First-principles data

NiP2O7 (#4) by r2SCAN+U shifted to the HSE06 gap -> n(589 nm) at 53° from c 2.50, refractive index along the b axis at 589 nm 3.27, index of refraction at 37° to the a-axis for a wavelength of 589 nm 3.62
PrAlH6 (#166) by r2SCAN shifted to the HSE06 gap -> ordinary-ray index of refraction at a wavelength of 589 nm 2.45, refractive index along the c axis at 589 nm 2.48
Tl3SmBi2Se6 (#12) by r2SCAN+rVV10 shifted to the HSE06 gap -> refractive index at 589 nm for light polarized almost perpendicular to the bc plane 4.51, refractive index along the b axis at 589 nm 4.52, n(589 nm) at 9° from c 4.73
anti-Ruddlesden–Popper Ca4As2O (#139) by r2SCAN shifted to the HSE06 gap -> ordinary-ray index of refraction at a wavelength of 589 nm 3.05, refractive index along the c axis at 589 nm 2.80